First-principles data

r²SCAN predicts that Eu$_3$Pb (space group Pm$\bar{3}$m) has an energy of formation of -0.5 eV per atom.

GGA-PBE predicts that GaTeI (space group Pmn21) has an energy of formation of -0.4 eV per atom.

optB86b-vdW predicts that TaNbS$_4$ (space group Pm) has an energy of formation of -1.1 eV per atom.

rev-vdW-DF2 predicts that indium(I) chloride (space group Cmcm) has an energy of formation of -1.0 eV per atom. Experiment gives InCl (P213) a formation enthalpy of -186 kJ/mol (298 K).

r²SCAN predicts that MgTa2O4 (space group Pnnm) has an energy of formation of -2.7 eV per atom.

r²SCAN predicts that K$_2$NiAs$_2$ (space group Cmcm) has an energy of formation of -0.5 eV per atom.

r2SCAN+rVV10 predicts that BaBeI$_4$ (space group P4/nbm) has an energy of formation of -1.3 eV per atom.

r²SCAN predicts that LiRuO$_2$ (space group Pnnm) has an energy of formation of -1.4 eV per atom.

r²SCAN predicts that Na$_2$MgFeH$_6$ (space group P$\bar{3}$m1) has an energy of formation of -0.3 eV per atom.

r2SCAN+rVV10 gives BaSiN2 (space group Cmce) an energy of formation of -1.4 eV per atom.

r²SCAN predicts that LaPtSb2 (space group P4/nmm) has an energy of formation of -1.0 eV per atom.

r²SCAN predicts that TaNbCN (space group P3m1) has an energy of formation of -0.7 eV per atom.

r²SCAN gives NiPdGe$_2$ (space group Pmn2$_1$) an energy of formation of -0.3 eV per atom.

r²SCAN gives HoCu3I6 (space group Pmn21, No. 31) an energy of formation of -0.8 eV per atom.

r²SCAN predicts that AlGe$_2$O$_5$(OH) (space group Pmn2$_1$) has an energy of formation of -2.1 eV per atom.

r²SCAN predicts that K$_3$LiFeH$_6$ (space group R$\bar{3}$m) has an energy of formation of -0.2 eV per atom.

r²SCAN gives Cs2LuF5 (space group I-4m2) an energy of formation of -3.6 eV per atom.

r2SCAN+rVV10 predicts that Hf$_2$PTe$_2$ (space group P$\bar{3}$m1) has an energy of formation of -1.2 eV per atom.

r²SCAN gives Sr$_6$PdPt (space group R$\bar{3}$) an energy of formation of -0.5 eV per atom.

r2SCAN+rVV10 gives RbAu$_4$In$_2$ (space group I4/mcm) an energy of formation of -0.3 eV per atom.

r2SCAN+U gives Cs$_3$Ni$_2$AsO$_2$(AsO$_4$)$_2$ (space group P1) an energy of formation of -1.7 eV per atom.

GGA-PBE gives K2SnAs2S6 (space group P-3) an energy of formation of -0.6 eV per atom.

r2SCAN+rVV10 gives Tl$_2$Hg$_3$Ge$_2$Te$_8$ (space group P222) an energy of formation of -0.2 eV per atom.

r²SCAN predicts that SrAuAl$_3$ (space group I4mm) has an energy of formation of -0.5 eV per atom.

PET-MAD-S 1.6 (machine-learned potential) predicts that ZrNb$_2$CN$_2$ (space group I4/mmm) has an energy of formation of -1.2 eV per atom.

r²SCAN gives Zr$_5$O$_8$Se$_2$ (space group I$\bar{4}$m2) an energy of formation of -3.2 eV per atom.

r²SCAN gives zinc-blende palladium hydride an energy of formation of -0.1 eV per atom.

r²SCAN gives K$_2$TeCl$_4$ (space group I4/mmm) an energy of formation of -1.5 eV per atom.

r²SCAN gives tetragonal ruthenium sesquisilicide an energy of formation of -0.6 eV per atom.

r²SCAN predicts that UNi$_2$Al$_3$ (space group P6/mmm) has an energy of formation of -0.5 eV per atom.

r2SCAN+U predicts that Cr$_2$VO$_5$ (space group P$\bar{1}$) has an energy of formation of -2.4 eV per atom.

r²SCAN predicts that ZrTiSi$_4$ (space group F222) has an energy of formation of -0.5 eV per atom.